## trigonal Er$_3$Sb$_2$Te (space group P$\bar{3}$m1, no. 164)
GGA-PBEsol results
unit-cell volume (Z = 1): 175.2 Å³

## Y5CoZn4 (space group P4/mmm)
r²SCAN results
unit-cell volume: 220.5 Å³
number of formula units Z: 1